Calculated properties

Formula, Space group, Functional, Result
thallium arsenide (TlAs), Fm-3m, r2SCAN meta-GGA, volume of the conventional unit cell 198.9 Å³; number of atoms in the cell 8; volume per atom 24.86 Å³
TiPdGe2, Pmn21, DFT (PBEsol), unit cell volume (Z = 2) 125.1 Å³
rocksalt CdTe, -, r2SCAN meta-GGA, volume of the unit cell (8 atoms) 225.4 Å³; volume per atom 28.18 Å³
KTlGaAlSe4, P-42c, HSE06 hybrid DFT, unit cell volume (16 atoms) 429.3 Å³
MnCoPtPd intermetallic, Pmmm, DFT (PBEsol), unit cell volume 52.97 Å³; number of atoms in the cell 4
cadmium mercury telluride (Cd3HgTe4), Amm2, mBEEF, volume of the unit cell 563.8 Å³; number of atoms in the cell 16; volume per atom 35.24 Å³
zirconium iridium oxide (Zr15IrO32), P1, r2SCAN meta-GGA, volume of the unit cell 565.4 Å³; number of atoms in the cell 48; volume per atom 11.78 Å³
strontium titanium chromium oxide (Sr4Ti2CrO10), I4/mmm, PBE+U, unit cell volume (Z = 2) 435.5 Å³
coesite (SiO2), C2/c, BKS (force field), conventional cell volume (Z = 16) 555.8 Å³; volume per atom 11.58 Å³
La2YAlO6, P4/mmm, LAK, volume of the conventional unit cell (Z = 1) 137.3 Å³; volume per atom 13.73 Å³
Ge4HfSnO8, P2/m, DFT (PBE), conventional cell volume 214.6 Å³; number of formula units Z 1; volume per atom 15.33 Å³
Bi3Te2S, P-3m1, r²SCAN+rVV10, conventional cell volume 388.2 Å³; number of formula units Z 2